* rock-salt MgS (Fm-3m), carriers: holes: a model fitted to full electron-phonon transport (PBEsol, on bands fitted to HSE06's, with spin-orbit coupling) p-type PF_max (averaged over directions, model fitted to full electron-phonon matrix elements) 7.3 μW/(cm K²)